monoclinic SnIr2O7 (space group P21/c) | r2SCAN+rVV10 | theoretical density 8.97 g/cm^3 | signed distance to the hull of all other phases (positive above) 86 meV atom⁻¹ | cohesive energy 4.96 eV atom⁻¹
GdIn4 (space group P21/m) | MACE-MPA-0 (machine-learned potential) | lowest zone-center optical phonon frequency (negative if imaginary) 32.39 1/cm
orthorhombic TlMn2Cl5 (space group Cmcm) | r2SCAN+U+rVV10 | formation energy relative to the convex hull 36 meV atom⁻¹ | theoretical density 4.22 g/cm^3 | ΔE_f with SOC -1.478 eV atom⁻¹
La2RhAl4Ge2 (space group I4/mmm) | r²SCAN | average volume per atom 21 Å^3/atom
monoclinic Ag8Cu (space group C2/m) | GGA-PBEsol | average volume per atom 16 Å^3/atom
trigonal Cs2AgRhCl6 (space group P-3m1) | r²SCAN | m_e* 1.66 m₀
cubic MgVO2 (space group Fd-3m) | r2SCAN+U | vibrational free energy at 50 K 69 meV atom⁻¹ | vibrational free energy at 100 K 69 meV atom⁻¹ | vibrational free energy at 200 K 64 meV atom⁻¹ | vibrational free energy at 298 K 52 meV atom⁻¹ | vibrational free energy at 600 K -21 meV atom⁻¹ | vibrational free energy at 1000 K -173 meV atom⁻¹
orthorhombic Li2Ba4Cd3P6 (space group Cmcm) | r2SCAN+rVV10 | m_e* 0.53 m₀